crystal; symmetry; method; result
Pd7Bi2SbAs2; I4/mmm, tetragonal; r²SCAN; N(EF) with SOC 0.46 per eV per atom
BaAgAu2Ga; I-4m2; r²SCAN; N(EF) with SOC 0.39 per eV per atom
PtAsP; P21/c, monoclinic; r²SCAN; N(EF) with SOC 0.03 per eV per atom
Ni2PdTe3; P21/m, monoclinic; r2SCAN+rVV10; N(EF) with SOC 0.64 per eV per atom
Ga13Sn3; Amm2, orthorhombic; r²SCAN; N(EF) with SOC 0.39 per eV per atom
Ta2NiB2; Immm, orthorhombic; r²SCAN; "N(EF) with SOC 0.43 per eV per atom; spin-orbit-corrected cohesive energy E_coh 7.12 eV/atom"
Ba2FeReO6; I4/mmm, tetragonal; r2SCAN+U; N(EF) with SOC 0.20 per eV per atom
Ag6Au12Sb; R-3, rhombohedral; r²SCAN; N(EF) with SOC 0.29 per eV per atom
La3Bi2Sb; Immm, orthorhombic; r2SCAN+rVV10; N(EF) with SOC 0.14 per eV per atom
CaU3P4; Cmmm; r²SCAN; N(EF) with SOC 0.85 per eV per atom
Mg4Pt2Ag3; C2/m, monoclinic; r²SCAN; N(EF) with SOC 0.32 per eV per atom
Mg3IrPt2In3; P-62m, hexagonal; r²SCAN; N(EF) with SOC 0.35 per eV per atom